First-principles data

Calculations on a free-standing 2D crystal of AsNbO4 in #2 (1 layer thick) with r2SCAN+D3(BJ) yield a surface EA of 3.40 eV. With rVV10, we obtain for a sheet of LuOBr (two layers, parallel, Br over O) an EA of 3.51 eV.